Computed values

When orthorhombic SrZnO2 (space group #62) (partner: Pt(111)) is calculated with DFT-r2SCAN, the work of adhesion to Pt(111) by r2SCAN is 0.81 J/m².